First-principles data

At the r2SCAN with HSE06 band edges level, N at the O position in rubidium niobate (P4mm) (2c (0.5, 0, 0.6)) shows a zero phonon line (electron capture at charge 0) of 1.54 eV, a relaxation energy (electron capture at charge 0) of 1.29 eV, a mean phonon energy (electron capture at charge 0) of 61 meV, a lower bound on the Huang Rhys factor (electron capture at charge 0) of 21.1 and a classical barrier to nonradiative capture (electron capture at charge 0) of 0.01 eV.

At the r2SCAN level, ordered Ba₀.₅Sr₀.₅La (P4mm) shows a colour CIELAB (L*) of 83, a colour CIELAB (a*) of 1, a colour CIELAB (b*) of 2 and a colour CIELAB (C*) of 2.

According to r2SCAN+U and HSE06, FePdF6 (R-3) has a static dielectric constant of 6.9.

According to r2SCAN+rVV10, C18H14N4 (P-1) has a distance to the next valence band of 0.09 eV.

According to PBEsol, Li2HfF6 (P-31m) (at 6 GPa) has a static dielectric constant of 8.5.

According to PBEsol, InAl4Sb4As (I-4) (remark: doubtful) has a mean electronic relative permittivity of 12.65 and a long-wavelength refractive index (mean over directions) of 3.557.

According to r2SCAN+U, Cu₅FeAlRh₅O₁₃ (P3m1) has a largest atomic moment of 4.01 μB and a lead of parallel spins over the best other order of -9 meV per magnetic atom.

At the r2SCAN+rVV10 shifted to the HSE06 gap level, C₇H₁₂AlBCl₆N₂ (P2₁) shows a refractive index at long wavelengths of 1.69, an electronic permittivity of 2.87, a refractive index at 589 nm of 1.74, a birefringence at long wavelengths of 0.076, a birefringence at 589 nm of 0.096 and a Abbe number of 20.

According to r2SCAN, Y₂MgAu₄In (P4/mmm) has an absorption of a small sphere in water (400 to 700 nm) of 30 μm²/μm³ and an absorption of a small sphere in water (700 to 1350 nm) of 3.5 μm²/μm³.

According to r2SCAN, Sr₂Ag₅Ga₄ (Fmmm) has a reflectance (450 nm) of 58 %, a reflectance (550 nm) of 59 %, a reflectance (633 nm) of 67 % and a reflectance (650 nm) of 67 %.

At the r2SCAN level, Ba₂₀PtRu₁₁O₄₈ (Pm) shows an energy above hull of 0.0 meV/atom, a cohesive energy of 5.36 eV/atom, a density of 6.27 g/cm³ and a formation energy with spin-orbit coupling of -2.211 eV/atom.

At the PBEsol level, iodide of Millon's base (Hg₂NI) shows a bulk modulus of 57 GPa.

According to PBEsol, SrAuH₃ (R3m) (remark: doubtful: two programs disagree under PBEsol) has an elastic constant C44 of -24.02 GPa.

According to r2SCAN, Y₆As₅F (C2/m) has a colour CIELAB (L*) of 63, a colour CIELAB (a*) of -4, a colour CIELAB (b*) of 0.00 and a colour CIELAB (C*) of 4.

At the EAM (force field) level, CoNiAl₆ (R3m) shows a lowest optical phonon at the zone centre (negative if imaginary) of 47.14 cm⁻¹.

According to r2SCAN+U, Ca₂NiIrO₆ (P2₁/c) has an energy above hull of 0.0 meV/atom, a density of 6.25 g/cm³ and a formation energy with spin-orbit coupling of -2.034 eV/atom.

At the r2SCAN with HSE06 band edges level, Sn on Ga's site in Ga2S3 (Imm2) shows a transition level above valence band (+1/0) of 1.45 eV, a transition level below conduction band (+1/0) of 1.14 eV, a transition level above valence band (0/-1) of 1.47 eV and a transition level below conduction band (0/-1) of 1.11 eV.

At the r2SCAN+rVV10 level, Sr₆AuAs₂N (P2₁/c) shows a states at the Fermi level per eV per atom of its element (Sr 4d) of 0.12, a states at the Fermi level per eV per atom of its element (Au 5d) of 0.004, a states at the Fermi level per eV per atom of its element (As 4s) of 0.011, a states at the Fermi level per eV per atom of its element (As 4p) of 0.064 and a states at the Fermi level per eV per atom of its element (N 2p) of 0.037.

According to HISS, AgTeF₆ (Fm3̄m) (+2.4% (111) biaxial strain) has a density of states within about 0.2 eV of the Fermi level of 0.244 states/eV per atom, an energy relative to the unstrained cell of 0.973 meV/atom and a mean in-plane stress, positive in tension of 0.303 GPa.

At the LDA level, ScHf6Zr3N12 (P2/m) shows a volume of 12.2 Å³/atom.

According to r2SCAN, Na₂BaV₂O₇ (R32) has a hole mass (in the ab plane) of 11 m_e and a hole mass (along c) of 6.3 m_e.

At the r2SCAN level, BaTa2O6 (Pmma) shows a formation energy of -3.26 eV/atom.

According to PBEsol, Al₂TeSe₄ (I4/m) (-3% axial strain in the [110] direction) has a volume of 24.6 Å³/atom.

According to r2SCAN+U, rhombohedral La2NiMnO6 (R-3) has a mean on site force constant (La) of 171 N/m, a mean on site force constant (Ni) of 234 N/m, a mean on site force constant (Mn) of 465 N/m and a mean on site force constant (O) of 174 N/m.

At the PET-MAD-S 1.6 (machine-learned potential) level, NaZnP (P6̄m2) shows a bulk modulus of 43 GPa.

According to SCAN+rVV10, BaLaFeTaO₆ (I4̄) has a formation energy of -3.10 eV/atom.

According to TASK, In₂S₂Te (I4₁md) has a hole mass (harmonic mean over directions) of 2.662 m_e.

According to r2SCAN, NaNb₃Cl₈ (R3̄m) (remark: has imaginary modes) has a most imaginary phonon frequency of -38 cm-1, a highest phonon frequency of 374 cm-1 and a highest longitudinal phonon frequency at gamma of 374 cm-1.

At the r2SCAN level, Zr₇O₈N₄ (P1) shows an electrons per atom (filled shells, Zr 4d) of 1.8, a band centre from the valence band top (filled shells, Zr 4d) of -3.31 eV, an electrons per atom (filled shells, O 2p) of 4.9, a band centre from the valence band top (filled shells, O 2p) of -3.25 eV, an electrons per atom (filled shells, N 2p) of 4.2 and a band centre from the valence band top (filled shells, N 2p) of -1.59 eV.

At the r2SCAN level, HfVB₄ (Immm) shows a magnetisation of 0.15 T and a spin polarisation at Fermi level of 22 %.

According to r2SCAN, Ca₄BiSeSI (I4̄m2) has a highest zone-centre vibration of the computed cell of 220.0 cm⁻¹.

At the r2SCAN level, Ba₃(BO₃)(PO₄) (P6₃mc) shows a volume of 16.2 Å³/atom.